Within r2SCAN+rVV10, LiYMgSe3 (space group #12) is found to have a static relative permittivity ε_r screening a point charge of 17.7.